DFT results

Calculations on Ca5 N2 S1 Se1 in Cm with DFT-HSE06 yield a unit cell volume of 383.5 Å³, a number of atoms in the cell of 18 and a volume per atom of 21.31 Å³.